DFT results

r²SCAN+rVV10 run on tetragonal AgInGeS4 (space group I-4, no. 82) finished: electron density of states mass = 0.26 m_e, effective density of conduction states at 300 K = 3.4e+18 per cm³, distance to the next conduction band = 1.32 eV, hole mass = 2.0 m_e, hole density of states mass = 4.7 m_e, effective density of valence states at 300 K = 2.6e+20 per cm³
HSE06+SOC run on cubic YbPo (space group Fm-3m, no. 225), hole transport finished: highest power factor over relaxation time (900 K) = 14 ×10¹⁰ W/(m K² s)
PBEsol run on PNO (space group I212121), -3% biaxial strain in the (010) plane, other dimensions held finished: theoretical smallest direct gap = 5.469 eV
r2SCAN run on orthorhombic ordered AgIn0.5Al0.5 (space group Pmm2, no. 25) finished: volume = 18.5 Å³/atom
r²SCAN+U run on K3Cr(AsO4)2 (space group P-3m1) finished: hole mass (in the ab plane) = 3.2 m_e
r²SCAN+U run on K3Cu2CoF9 (space group P4/mmm) finished: net moment = 0.00 μB/atom
r²SCAN+U run on rhombohedral RbIn2NpBr6 (space group R3, no. 146) finished: site moments (Np) = 3.77 μB
r2SCAN run on Ba3GeO5 (space group P4/ncc) finished: electron mass (in the ab plane) = 0.48 m_e, electron mass (along c) = 0.41 m_e
r2SCAN run on orthorhombic EuZn2Si2O7 (space group Cmcm, no. 63) finished: largest spin moment within a sphere = 6.75 μB
r2SCAN run on monoclinic Cu2MgV2O8 (space group C2/m, no. 12) finished: energy of formation = -2.07 eV/atom
r²SCAN+rVV10 run on ML arsenene contacted by Al (110) finished: unrelaxed work of separation = 0.722 J/m², spacing = 2.45 Å, work function of the contact = 4.12 eV
PBEsol run on orthorhombic Ta3SiC (space group Cmcm, no. 63) finished: energy of formation = -0.68 eV/atom
r2SCAN run on orthorhombic YBi2WO8 (space group Cmmm, no. 65) finished: permittivity at 633 nm (ε1) = 7.5, permittivity at 633 nm (ε2) = 1.5
PET-OMAD-S (machine-learned potential) run on orthorhombic RuPt3 (space group Pmmm, no. 47) finished: shear modulus (Hill average) = 117.1 GPa, Young's modulus (Hill average) = 308.0 GPa, Poisson's ratio (Hill average) = 0.315, longitudinal speed of sound in a polycrystal = 4.706 km/s, transverse speed of sound in a polycrystal = 2.446 km/s, elastic Debye temperature = 333.8 K
G0W0@r²SCAN run on monoclinic HfZr2O (space group C2/c, no. 15), start: r²SCAN finished: lifetime of electrons at 2 eV by G0W0 = 5.4 fs, inelastic mean free path of electrons at 2 eV by G0W0 = 1.6 nm, lifetime of holes at 2 eV by G0W0 = 3.5 fs, inelastic mean free path of holes at 2 eV by G0W0 = 0.8 nm, inelastic mean free path of electrons at 5 eV by G0W0 = 0.4 nm
r²SCAN+U run on monoclinic KCrP2O7 (space group P21/c, no. 14) finished: mean Bader basin volume (K) = 19.7 Å³, mean Bader basin volume (Cr) = 7.7 Å³, mean Bader basin volume (P) = 2.8 Å³, mean Bader basin volume (O) = 15.3 Å³
r2SCAN run on tetragonal La2Zn4Ga3Al (space group P-4m2, no. 115) finished: electrons per atom (filled shells, Ga 4s) = 1.3, band centre from the Fermi level (filled shells, Ga 4s) = -6.51 eV, electrons per atom (filled shells, Ga 4p) = 2.8, band centre from the Fermi level (filled shells, Ga 4p) = -2.55 eV, electrons per atom (filled shells, Al 3p) = 2.5, band centre from the Fermi level (filled shells, Al 3p) = -3.01 eV
rev-vdW-DF2 run on SiS2 (space group P21/c) finished: barrier to sliding = 2.03 meV/Å², barrier to sliding, at the harder gap if there are two = 2.03 meV/Å²
r²SCAN+rVV10 run on glassy Si0.36As0.24Te0.4 (remark: a learned potential made the glass) finished: density = 4.28 g/cm³
r²SCAN+rVV10 run on tetragonal CsPb2Cl5, (101)-oriented surface, outermost layer half a plane of Cl, subsurface Cl and Pb, from the bulk band edges finished: surface electron affinity = 2.82 eV
r²SCAN+rVV10 run on orthorhombic BiI2F (space group Immm, no. 71) finished: theoretical least direct gap = 2.73 eV, theoretical band gap with spin-orbit coupling = 1.67 eV
r2SCAN run on orthorhombic silver gallate (AgGaO2) (space group Pna21, no. 33), T = 300 K finished: frequency below which heat is carried in 100 nm grains (50%) = 59 cm-1, frequency below which heat is carried in 100 nm grains (90%) = 245 cm-1
r²SCAN+rVV10 run on rhombohedral Sr8BiSb3I4 (space group R-3m, no. 166) finished: energy above hull = 11 meV/atom, cohesive energy = 3.57 eV/atom, density = 4.68 g/cm³, formation energy with spin-orbit coupling = -1.539 eV/atom
MS-B86bl run on Ti5Cu3 (space group P4/mmm) finished: density of states within about 0.4 eV of the Fermi level = 0.880 states/eV per atom